Calculated properties

1. rutile titanium dioxide (space group No. 136): the Bethe-Salpeter equation for an X-ray absorption spectrum (on r2SCAN's bands) BSE absorption cross-section at the first O K-edge peak 2.03 Mb